Crystal	Space group	Case	Functional	Remark	Result
In2O3	-	B migration by the vacancy mechanism, bixbyite, on In's site, paired with a vacancy of In, charge -3	DFT-r2SCAN	this method missed its lab check	migration barrier (in all three dimensions) 2.27 eV
Mn5Al	Cmmm	-	DFT-r2SCAN	-	interband ε2 (3 eV) 14; interband ε2 (5 eV) 8.0